{"compound": "Hg2GeO4", "space_group": "Fddd", "method": "r2SCAN + spin-orbit coupling", "remark": "The undoped crystal's own electrons and holes change the coefficient by 10 μV/K or more up to 10¹⁸ per cm³ at 900 K, and the second set's often at heavier doping and lower temperature too. Those values hang on the gap, and on giving electrons and holes the same relaxation time. r2SCAN usually makes a gap too narrow. HSE06 gives these bands a gap of 2.47 eV", "intrinsic a-axis thermopower at 900 K [μV/K]": -672, "thermoelectric power of the undoped crystal parallel to the b axis at 900 K [μV/K]": -770, "thermopower S (undoped, c direction, 900 K) [μV/K]": -802}
{"compound": "MoO3", "space_group": "Cmcm", "method": "r2SCAN + spin-orbit coupling", "remark": "The undoped crystal's own electrons and holes change the coefficient by 10 μV/K or more up to 10¹⁸ per cm³ at 300 K, up to 10²⁰ at 600 K and up to 10²⁰ at 900 K, and the second set's often at heavier doping and lower temperature too. Those values, of which some even have their sign reversed, hang on the gap, and on giving electrons and holes the same relaxation time. r2SCAN usually makes a gap too narrow. HSE06 gives these bands a gap of 1.10 eV", "thermopower S (undoped, c direction, 300 K) [μV/K]": -406, "thermopower S (undoped, c direction, 600 K) [μV/K]": -219, "thermopower S (undoped, c direction, 900 K) [μV/K]": -161}
{"compound": "Na2CdSn", "space_group": "P63/mmc", "method": "r2SCAN + spin-orbit coupling", "remark": "The undoped crystal's own electrons and holes change the coefficient by 10 μV/K or more up to 10²⁰ per cm³ at 300 K, up to 10²⁰ at 600 K and up to 10²⁰ at 900 K, and the second set's often at heavier doping and lower temperature too. Those values, of which some even have their sign reversed, hang on the overlap, and on giving electrons and holes the same relaxation time. r2SCAN can close a real gap", "intrinsic Seebeck coefficient at room temperature [μV/K]": -4, "intrinsic Seebeck coefficient at 600 K [μV/K]": 2, "intrinsic Seebeck coefficient at 900 K [μV/K]": 4}
{"compound": "TaSe3", "space_group": "P2_1/m", "method": "HSE06 + spin-orbit coupling", "S (undoped, highest-σ direction, 300 K) [μV/K]": 64, "S (undoped, highest-σ direction, 600 K) [μV/K]": 19, "S (undoped, highest-σ direction, 900 K) [μV/K]": -7, "Seebeck coefficient α without doping (second most conductive axis, T = 300 K) [μV/K]": -61, "Seebeck coefficient α without doping (second most conductive axis, T = 600 K) [μV/K]": -51, "Seebeck coefficient α without doping (second most conductive axis, T = 900 K) [μV/K]": -36}
{"compound": "SrTeSe2", "space_group": "Pm", "method": "r2SCAN + spin-orbit coupling", "remark": "The undoped crystal's own electrons and holes change the coefficient by 10 μV/K or more up to 10¹⁸ per cm³ at 600 K and up to 10¹⁹ at 900 K, and the second set's often at heavier doping and lower temperature too. Those values, of which some even have their sign reversed, hang on the gap, and on giving electrons and holes the same relaxation time. r2SCAN usually makes a gap too narrow. HSE06 gives these bands a gap of 0.78 eV", "S (undoped, highest-σ direction, 300 K) [μV/K]": -276, "S (undoped, highest-σ direction, 600 K) [μV/K]": -194, "S (undoped, highest-σ direction, 900 K) [μV/K]": -180, "Seebeck coefficient α without doping (second most conductive axis, T = 300 K) [μV/K]": -178, "Seebeck coefficient α without doping (second most conductive axis, T = 600 K) [μV/K]": -134, "Seebeck coefficient α without doping (second most conductive axis, T = 900 K) [μV/K]": -156}
{"compound": "BaGaSnH", "space_group": "P3m1", "method": "HSE06 + spin-orbit coupling", "intrinsic Seebeck coefficient at 600 K [μV/K]": -18, "intrinsic Seebeck coefficient at 900 K [μV/K]": -77}
{"compound": "HfPdSi", "space_group": "Pnma", "method": "r2SCAN + spin-orbit coupling", "remark": "The undoped crystal's own electrons and holes change the coefficient by 10 μV/K or more up to 10²⁰ per cm³ at 300 K, up to 10²¹ at 600 K and up to 10²¹ at 900 K, and the second set's often at heavier doping and lower temperature too. Those values, of which some even have their sign reversed, hang on the overlap, and on giving electrons and holes the same relaxation time. HSE06 gives these bands no gap", "intrinsic Seebeck coefficient at room temperature [μV/K]": -1, "intrinsic Seebeck coefficient at 600 K [μV/K]": -4, "intrinsic Seebeck coefficient at 900 K [μV/K]": -13}
{"compound": "As2SeS2", "space_group": "P21/c", "method": "HSE06 + spin-orbit coupling", "intrinsic Seebeck coefficient at 900 K [μV/K]": -395}
{"compound": "SnS", "space_group": "P-1", "method": "HSE06 + spin-orbit coupling", "intrinsic Seebeck coefficient at 600 K [μV/K]": -197, "intrinsic Seebeck coefficient at 900 K [μV/K]": -188}
{"compound": "3R-MoSe2", "space_group": "R3m", "method": "HSE06 + spin-orbit coupling", "intrinsic a-axis thermopower at 900 K [μV/K]": -64, "thermopower S (undoped, c direction, 900 K) [μV/K]": -237}
{"compound": "LaInSe2", "space_group": "Amm2", "method": "HSE06 + spin-orbit coupling", "intrinsic a-axis thermopower at room temperature [μV/K]": 112, "intrinsic a-axis thermopower at 600 K [μV/K]": 64, "intrinsic a-axis thermopower at 900 K [μV/K]": 51, "thermoelectric power of the undoped crystal parallel to the b axis at room temperature [μV/K]": -107, "thermoelectric power of the undoped crystal parallel to the b axis at 600 K [μV/K]": -51, "thermoelectric power of the undoped crystal parallel to the b axis at 900 K [μV/K]": -16}
{"compound": "chalcopyrite ZnSnN2", "space_group": "I-42d", "method": "HSE06 + spin-orbit coupling", "intrinsic a-axis thermopower at 900 K [μV/K]": -449, "thermopower S (undoped, c direction, 900 K) [μV/K]": -445}
{"compound": "BaSi", "space_group": "Cmcm", "method": "r2SCAN + spin-orbit coupling", "remark": "The undoped crystal's own electrons and holes change the coefficient by 10 μV/K or more up to 10²⁰ per cm³ at 300 K, up to 10²⁰ at 600 K and up to 10²¹ at 900 K, and the second set's often at heavier doping and lower temperature too. Those values, of which some even have their sign reversed, hang on the overlap, and on giving electrons and holes the same relaxation time. r2SCAN can close a real gap. HSE06 gives these bands no gap", "intrinsic Seebeck coefficient at room temperature [μV/K]": -3, "intrinsic Seebeck coefficient at 600 K [μV/K]": -3, "intrinsic Seebeck coefficient at 900 K [μV/K]": -7}
{"compound": "Rb2C6O4Br2·2H2O", "space_group": "P2_1/c", "method": "r2SCAN + spin-orbit coupling", "remark": "The undoped crystal's own electrons and holes change the coefficient by 10 μV/K or more up to 10¹⁸ per cm³ at 900 K, and the second set's often at heavier doping and lower temperature too. Those values hang on the gap, and on giving electrons and holes the same relaxation time. r2SCAN usually makes a gap too narrow. HSE06 gives these bands a gap of 2.29 eV", "intrinsic Seebeck coefficient at 900 K [μV/K]": 382}
{"compound": "AgGa5Te8", "space_group": "C2", "method": "HSE06 + spin-orbit coupling", "S (undoped, highest-σ direction, 600 K) [μV/K]": -328, "S (undoped, highest-σ direction, 900 K) [μV/K]": -257, "Seebeck coefficient α without doping (second most conductive axis, T = 300 K) [μV/K]": -407, "Seebeck coefficient α without doping (second most conductive axis, T = 600 K) [μV/K]": -225, "Seebeck coefficient α without doping (second most conductive axis, T = 900 K) [μV/K]": -164}
{"compound": "In4SeS3", "space_group": "Pmn2_1", "method": "r2SCAN + spin-orbit coupling", "remark": "The undoped crystal's own electrons and holes change the coefficient by 10 μV/K or more up to 10¹⁸ per cm³ at 900 K, and the second set's often at heavier doping and lower temperature too. Those values hang on the gap, and on giving electrons and holes the same relaxation time. r2SCAN usually makes a gap too narrow. HSE06 gives these bands a gap of 1.48 eV", "intrinsic Seebeck coefficient at 600 K [μV/K]": -529, "intrinsic Seebeck coefficient at 900 K [μV/K]": -430}
{"compound": "AgGeSiP3", "space_group": "Cm", "method": "r2SCAN + spin-orbit coupling", "remark": "The undoped crystal's own electrons and holes change the coefficient by 10 μV/K or more up to 10²⁰ per cm³ at 300 K, up to 10²⁰ at 600 K and up to 10²⁰ at 900 K, and the second set's often at heavier doping and lower temperature too. Those values, of which some even have their sign reversed, hang on the overlap, and on giving electrons and holes the same relaxation time. r2SCAN can close a real gap. HSE06 gives these bands a gap of 0.31 eV", "Seebeck coeff. (intrinsic, 3rd most conductive direction, 300 K) [μV/K]": 17, "Seebeck coeff. (intrinsic, 3rd most conductive direction, 600 K) [μV/K]": 32, "Seebeck coeff. (intrinsic, 3rd most conductive direction, 900 K) [μV/K]": -19}
{"compound": "stannite Cu2CdSnSe4", "space_group": "I-42m", "method": "r2SCAN + spin-orbit coupling", "remark": "The undoped crystal's own electrons and holes change the coefficient by 10 μV/K or more up to 10¹⁹ per cm³ at 300 K, up to 10²⁰ at 600 K and up to 10²⁰ at 900 K, and the second set's often at heavier doping and lower temperature too. Those values, of which some even have their sign reversed, hang on the gap, and on giving electrons and holes the same relaxation time. r2SCAN can close a real gap", "intrinsic a-axis thermopower at room temperature [μV/K]": -61, "intrinsic a-axis thermopower at 600 K [μV/K]": -46, "intrinsic a-axis thermopower at 900 K [μV/K]": -42, "thermopower S (undoped, c direction, 300 K) [μV/K]": -70, "thermopower S (undoped, c direction, 600 K) [μV/K]": -62, "thermopower S (undoped, c direction, 900 K) [μV/K]": -59}
{"compound": "Na2AuBi", "space_group": "Cmcm", "method": "HSE06 + spin-orbit coupling", "intrinsic a-axis thermopower at room temperature [μV/K]": -83, "intrinsic a-axis thermopower at 600 K [μV/K]": -103, "intrinsic a-axis thermopower at 900 K [μV/K]": -116, "thermoelectric power of the undoped crystal parallel to the b axis at room temperature [μV/K]": -476, "thermoelectric power of the undoped crystal parallel to the b axis at 600 K [μV/K]": -87, "thermoelectric power of the undoped crystal parallel to the b axis at 900 K [μV/K]": 52}
{"compound": "Ca3GeN3", "space_group": "R-3", "method": "HSE06 + spin-orbit coupling", "intrinsic a-axis thermopower at 900 K [μV/K]": -487, "thermopower S (undoped, c direction, 900 K) [μV/K]": 148}
{"compound": "Pb3SnTe4", "space_group": "P4/mmm", "method": "r2SCAN + spin-orbit coupling", "remark": "The undoped crystal's own electrons and holes change the coefficient by 10 μV/K or more up to 10¹⁹ per cm³ at 300 K, up to 10¹⁹ at 600 K and up to 10²⁰ at 900 K, and the second set's often at heavier doping and lower temperature too. Those values, of which some even have their sign reversed, hang on the gap, and on giving electrons and holes the same relaxation time. r2SCAN usually makes a gap too narrow. HSE06 gives these bands a gap of 0.06 eV", "intrinsic Seebeck coefficient at room temperature [μV/K]": -16, "intrinsic Seebeck coefficient at 600 K [μV/K]": -12, "intrinsic Seebeck coefficient at 900 K [μV/K]": -11}
{"compound": "Na2ZnGe", "space_group": "Cmcm", "method": "r2SCAN + spin-orbit coupling", "remark": "The undoped crystal's own electrons and holes change the coefficient by 10 μV/K or more up to 10²⁰ per cm³ at 300 K, up to 10²⁰ at 600 K and up to 10²⁰ at 900 K, and the second set's often at heavier doping and lower temperature too. Those values, of which some even have their sign reversed, hang on the overlap, and on giving electrons and holes the same relaxation time. r2SCAN can close a real gap. HSE06 gives these bands no gap", "thermopower S (undoped, c direction, 300 K) [μV/K]": -71, "thermopower S (undoped, c direction, 600 K) [μV/K]": -102, "thermopower S (undoped, c direction, 900 K) [μV/K]": -114}
{"compound": "half-Heusler LiInGe", "method": "r2SCAN + spin-orbit coupling", "remark": "The undoped crystal's own electrons and holes change the coefficient by 10 μV/K or more up to 10¹⁸ per cm³ at 300 K, up to 10¹⁹ at 600 K and up to 10²⁰ at 900 K, and the second set's often at heavier doping and lower temperature too. Those values, of which some even have their sign reversed, hang on the gap, and on giving electrons and holes the same relaxation time. r2SCAN can close a real gap", "intrinsic Seebeck coefficient at room temperature [μV/K]": -57, "intrinsic Seebeck coefficient at 600 K [μV/K]": -78, "intrinsic Seebeck coefficient at 900 K [μV/K]": -60}
{"compound": "NbS3-I", "method": "HSE06 + spin-orbit coupling", "intrinsic Seebeck coefficient at 600 K [μV/K]": -584, "intrinsic Seebeck coefficient at 900 K [μV/K]": -451}
{"compound": "LaAs2", "space_group": "P2_1/c", "method": "HSE06 + spin-orbit coupling", "Seebeck coeff. (intrinsic, 3rd most conductive direction, 300 K) [μV/K]": -376, "Seebeck coeff. (intrinsic, 3rd most conductive direction, 600 K) [μV/K]": -214, "Seebeck coeff. (intrinsic, 3rd most conductive direction, 900 K) [μV/K]": -136}
{"compound": "Ga2SiS", "space_group": "I-42d", "method": "r2SCAN + spin-orbit coupling", "intrinsic Seebeck coefficient at 900 K [μV/K]": -360}
{"compound": "Bi4SeS5", "space_group": "C2/m", "method": "HSE06 + spin-orbit coupling", "intrinsic Seebeck coefficient at room temperature [μV/K]": -537, "intrinsic Seebeck coefficient at 600 K [μV/K]": -306, "intrinsic Seebeck coefficient at 900 K [μV/K]": -226}
{"compound": "IrSbTe", "space_group": "P2_13", "method": "HSE06 + spin-orbit coupling", "intrinsic Seebeck coefficient at 600 K [μV/K]": 534, "intrinsic Seebeck coefficient at 900 K [μV/K]": 330}
{"compound": "AgInTeSe", "space_group": "I2_12_12_1", "method": "r2SCAN + spin-orbit coupling", "remark": "The undoped crystal's own electrons and holes change the coefficient by 10 μV/K or more up to 10¹⁸ per cm³ at 600 K and up to 10¹⁹ at 900 K, and the second set's often at heavier doping and lower temperature too. Those values, of which some even have their sign reversed, hang on the gap, and on giving electrons and holes the same relaxation time. r2SCAN usually makes a gap too narrow. HSE06 gives these bands a gap of 0.81 eV", "intrinsic Seebeck coefficient at room temperature [μV/K]": -512, "intrinsic Seebeck coefficient at 600 K [μV/K]": -256, "intrinsic Seebeck coefficient at 900 K [μV/K]": -174}
{"compound": "LaY2In3Te6", "space_group": "C2/m", "method": "HSE06 + spin-orbit coupling", "intrinsic Seebeck coefficient at room temperature [μV/K]": 203, "intrinsic Seebeck coefficient at 600 K [μV/K]": 99, "intrinsic Seebeck coefficient at 900 K [μV/K]": 70}
{"compound": "Ba2ZnBiP", "space_group": "P2_1/m", "method": "r2SCAN + spin-orbit coupling", "remark": "The undoped crystal's own electrons and holes change the coefficient by 10 μV/K or more up to 10¹⁸ per cm³ at 600 K and up to 10¹⁹ at 900 K, and the second set's often at heavier doping and lower temperature too. Those values hang on the gap, and on giving electrons and holes the same relaxation time. r2SCAN usually makes a gap too narrow. HSE06 gives these bands a gap of 0.64 eV", "Seebeck coeff. (intrinsic, 3rd most conductive direction, 300 K) [μV/K]": 46, "Seebeck coeff. (intrinsic, 3rd most conductive direction, 600 K) [μV/K]": -76, "Seebeck coeff. (intrinsic, 3rd most conductive direction, 900 K) [μV/K]": -125}
{"compound": "ScSeS", "space_group": "C2/m", "method": "r2SCAN + spin-orbit coupling", "remark": "The undoped crystal's own electrons and holes change the coefficient by 10 μV/K or more up to 10¹⁹ per cm³ at 600 K and up to 10²⁰ at 900 K, and the second set's often at heavier doping and lower temperature too. Those values hang on the gap, and on giving electrons and holes the same relaxation time. r2SCAN usually makes a gap too narrow. HSE06 gives these bands a gap of 0.89 eV", "Seebeck coeff. (intrinsic, 3rd most conductive direction, 300 K) [μV/K]": -269, "Seebeck coeff. (intrinsic, 3rd most conductive direction, 600 K) [μV/K]": -148, "Seebeck coeff. (intrinsic, 3rd most conductive direction, 900 K) [μV/K]": -148}